When tetragonal La4Al3O10 (I4/mmm) is calculated with r2SCAN meta-GGA, the density is 6.68 g/cm^3, the formation energy ΔE_cp relative to the most competing phases is 45 meV/atom, the cohesive energy (E_coh) is 6.75 eV per atom and the density of states at the Fermi level is 0.14 per eV per atom.